Simulation summary

compound & symmetry & functional & cell volume (Z = 2) [Å³] \\
\hline
BaIr2Sn2 & P4/nmm & PET-MAD-S 1.6 (machine-learned potential) & 233.8 \\